First-principles data

| formula | space group | functional | result |
|---|---|---|---|
| Rb2KCu3As2 | R-3m | DFT (PBEsol) | conventional cell volume (hexagonal axes, Z = 3) 618.0 Å³ |
| ordered HgBeSe₀.₅Te₁.₅ | #156 | PBE0 | conventional cell volume 216.9 Å³; number of atoms in the cell 8 |